{"compound": "tetragonal BaMnCl4", "space_group": "I41/amd, tetragonal", "method": "HSE", "calculated least direct gap [eV]": 5.83}
{"compound": "monoclinic Rb2Pu3RuO12", "space_group": "P2, monoclinic", "method": "HSE", "calculated least direct gap [eV]": 1.89}
{"compound": "wurtz-stannite Li2CdGeO4", "method": "HSE", "calculated least direct gap [eV]": 4.34, "calculated band gap with spin-orbit coupling [eV]": 4.18}
{"compound": "Be2C", "space_group": "Fm-3m", "method": "revTPSS", "calculated least direct gap [eV]": 4.33}
{"compound": "trigonal K3SrMg2Cl9", "space_group": "P-3m1, trigonal", "method": "r2SCAN+rVV10", "calculated least direct gap [eV]": 5.49}
{"compound": "monoclinic PdRuCl6", "space_group": "C2/m, monoclinic", "method": "HSE", "calculated least direct gap [eV]": 1.98}
{"compound": "monoclinic Li3ScRh2O6", "space_group": "C2/m, monoclinic", "method": "HSE", "calculated least direct gap [eV]": 3.66, "calculated band gap with spin-orbit coupling [eV]": 3.43}
{"compound": "triclinic SnW3(PO4)6", "space_group": "P1, triclinic", "method": "HSE", "calculated least direct gap [eV]": 1.26}